[r²SCAN+rVV10] Rb2NaZnAs2 (space group Ibam): total spin moment = 0.82 μB per formula unit